Computed values

| formula | space group | theory | result |
|---|---|---|---|
| ZnAsP | P3m1 | DFT (PBEsol) | E_form 0.1 eV/atom |
| ReLaNa₂N₄ | I4̄ | DFT (r2SCAN) | volume 17 Å3/atom |